Calculated properties

Calculations on V4W3Mo4 (C2/m) with r2SCAN yield a resistivity times mean free path along worst axis of 13.1 ×10⁻¹⁶ Ω m².